Computed values

ZnGeO3 ilmenite; r²SCANh; unit cell volume (hexagonal axes): 293.1 Å³; number of atoms in the cell: 30; volume per atom: 9.770 Å³
ScAlN2 (No. 227); SevenNet-0 (machine-learned potential); unit cell volume (64 atoms): 641.8 Å³
IrO2(NO2)(NO3) (P312); r²SCAN+rVV10; unit cell volume (Z = 3): 371.1 Å³
Ga7P6As (No. 44); MACE-MPA-0 (machine-learned potential); unit cell volume: 595.0 Å³; number of atoms in the cell: 28
Sc5Al2N7 (No. 12); PET-OMat-S (machine-learned potential); unit cell volume: 300.5 Å³; number of atoms in the cell: 28; volume per atom: 10.73 Å³
BaRh2B2H (No. 107); r²SCAN; unit cell volume (12 atoms): 173.3 Å³
tetragonal ZrOS; r²SCAN+rVV10; unit cell volume: 82.08 Å³; number of formula units Z: 2; volume per atom: 13.68 Å³
Sn3GeS8 (No. 1); r²SCAN; unit cell volume (12 atoms): 328.1 Å³; volume per atom: 27.34 Å³
La5YAu4Cd2 (No. 107); r²SCAN+SOC; unit cell volume (24 atoms): 652.5 Å³; volume per atom: 27.19 Å³
BiGa2S4 (No. 126); r²SCANh; unit cell volume (Z = 4): 696.1 Å³
Ta3VS10 (No. 38); r²SCAN; unit cell volume (28 atoms): 777.1 Å³
SnW2O8 (No. 13); r²SCAN; unit cell volume (22 atoms): 270.8 Å³
AuCu3-type ScPd3; MACE-MPA-0 (machine-learned potential); unit cell volume: 65.64 Å³; number of atoms in the cell: 4
InNbWN4 (Cc); r²SCAN; unit cell volume (84 atoms): 1050 Å³
bcc Mo; GGA-PBEsol; unit cell volume (2 atoms): 31.00 Å³; volume per atom: 15.50 Å³
CuSiP2 (No. 122); GGA-PBEsol; unit cell volume (Z = 4): 280.0 Å³; volume per atom: 17.50 Å³
ilmenite-type ZnTiO3 (R-3); r²SCAN; unit cell volume (hexagonal axes): 309.0 Å³; number of formula units Z: 6; volume per atom: 10.30 Å³
Ag4AsI (No. 139); LDA; unit cell volume: 255.6 Å³; number of atoms in the cell: 12
Th2Rh2Pb (No. 127); r²SCAN; unit cell volume: 233.1 Å³; number of formula units Z: 2
Li2LaSbO4 (No. 74); HSE; unit cell volume: 441.5 Å³; number of formula units Z: 4
Yb5Si3 (No. 193); r²SCAN; unit cell volume (16 atoms): 403.5 Å³; volume per atom: 25.22 Å³
CaYAl2Si2 (No. 12); LDA; unit cell volume (Z = 2): 238.6 Å³; volume per atom: 19.88 Å³
Rh4SiAs (No. 166); PET-OMat-S (machine-learned potential); unit cell volume (hexagonal axes, Z = 3): 274.1 Å³
CH6N4O4 (No. 14); PET-MAD-S 1.6+D3(BJ) (machine-learned potential); unit cell volume: 515.9 Å³; number of formula units Z: 4; volume per atom: 8.599 Å³
ZrTaSi (P-62m); LDA; unit cell volume (Z = 3): 154.4 Å³
MgZnBe2Se4 (I-4); GGA-PBEsol; unit cell volume: 324.2 Å³; number of formula units Z: 2
CaCrF6 (No. 148); r²SCAN+U; unit cell volume (hexagonal axes, Z = 3): 342.2 Å³
RuGa2 (Fddd); PBE+D3; unit cell volume: 335.3 Å³; number of formula units Z: 8
Cs2SnO12H6 (No. 147); r²SCAN+rVV10; unit cell volume (Z = 1): 245.9 Å³
SnGeSe3 (No. 148); rVV10; unit cell volume (hexagonal axes, 30 atoms): 805.0 Å³
NaInSe2 (No. 166); GGA-PBEsol; unit cell volume (hexagonal axes, 12 atoms): 285.6 Å³
rock-salt NaBr (Fm-3m); GGA-PBEsol; unit cell volume: 207.0 Å³; number of formula units Z: 4; volume per atom: 25.88 Å³